Calculated properties

r2SCAN+rVV10 run on MgCr2ZrTe5 in P63mc (remark: the magnetic order is undecided) finished: maximum atomic magnetic moment μ_max = 3.85 μ_B, magnetic polarization J = 0.37 T, abs(P(EF)) = 64 %, energy of the lowest non-ferromagnetic order relative to the ferromagnetic state = 3 meV per magnetic atom
r²SCAN run on CuSc₃O₆ in R3, no. 146 (remark: the magnetic order is undecided) finished: maximum atomic magnetic moment μ_max = 1.02 μ_B, magnetic polarization J = 0.21 T, energy of the lowest non-ferromagnetic order relative to the ferromagnetic state = 0.0 meV per magnetic atom
r2SCAN+rVV10 run on NiFe₂Se₃ in Pmmn, no. 59 finished: maximum atomic magnetic moment μ_max = 3.02 μ_B, magnetic polarization J = 0.00 T, abs(P(EF)) = 0.00 %, energy of the lowest non-ferromagnetic order relative to the ferromagnetic state = -213 meV per magnetic atom
r²SCAN run on Ga₂MoO₅ in P2/c, no. 13 finished: maximum atomic magnetic moment μ_max = 0.90 μ_B, magnetic polarization J = 0.00 T, energy of the lowest non-ferromagnetic order relative to the ferromagnetic state = -15 meV per magnetic atom
r2SCAN+U run on MoO(SO₄) in P-1, no. 2 finished: maximum atomic magnetic moment μ_max = 1.56 μ_B, magnetic polarization J = 0.00 T, energy of the lowest non-ferromagnetic order relative to the ferromagnetic state = -3 meV per magnetic atom
r²SCAN run on FeIr₂ in Immm, no. 71 finished: maximum atomic magnetic moment μ_max = 3.00 μ_B, magnetic polarization J = 0.74 T, abs(P(EF)) = 15 %, energy of the lowest non-ferromagnetic order relative to the ferromagnetic state = 45 meV per magnetic atom
r2SCAN+rVV10 run on VRh3Bi12 in R-3 finished: maximum atomic magnetic moment μ_max = 2.15 μ_B, magnetic polarization J = 0.00 T, abs(P(EF)) = 0.00 %, energy of the lowest non-ferromagnetic order relative to the ferromagnetic state = -18 meV per magnetic atom
r²SCAN run on Cr₄Si₃ in Pna2₁, no. 33 finished: maximum atomic magnetic moment μ_max = 2.75 μ_B, magnetic polarization J = 0.03 T, abs(P(EF)) = 17 %, energy of the lowest non-ferromagnetic order relative to the ferromagnetic state = -76 meV per magnetic atom